Within DFT (r2SCAN), the (100) surface of MgNiGe (Pnma) (ending in half a plane of Mg over Ni, Ge, Ge, Ni, 2 Mg and Ni) is found to have a mean in-plane tensile surface stress of 1.7 N/m.
The (011̄2) surface of Mo₆HgS₈ (R3̄, No. 148) (top layer S, then S and Mo) was studied in DFT (r2SCAN), where its mean in-plane tensile surface stress equals 0.0 N/m.
Within DFT (r2SCAN), the (010) surface of MnS₂ (manganese disulphide) (Pnnm, No. 58) (top layer S, then Mn) is found to have a mean in-plane tensile surface stress of 0.9 N/m.
The (101̄4) surface of FeTi₂P₃O₁₂ (R3̄c, No. 167) (top layer O, then TiO) was studied in DFT (r2SCAN), where its mean in-plane tensile surface stress equals 0.7 N/m.
Within r²SCAN+rVV10, the (111̄) surface of K₃BAs₂ (C2/c, No. 15) (top layer K, then As) is found to have a mean in-plane tensile surface stress of 0.2 N/m.
The (100) surface of GaCa₂GeP (P2₁/m, No. 11) (top layer CaP, then Ca) was studied in r²SCAN+rVV10, where its mean in-plane tensile surface stress equals 1.0 N/m.
The (110) surface of L21 SnCuNi₂ (top layer SnCuNi2, then SnCuNi2) was studied in DFT (r2SCAN), where its mean in-plane tensile surface stress equals 3.2 N/m.